Computed values

DFT-r2SCAN gives Cu2HgSiSe3S (Cm) an electronic permittivity by r2SCAN of 10.46.
DFT-r2SCAN predicts that ZnGe2Se (R3m) has an electronic permittivity by r2SCAN of 11.82.
DFT-r2SCAN predicts that beryllium aluminum oxide (Fd-3m) has an electronic permittivity by r2SCAN of 2.99.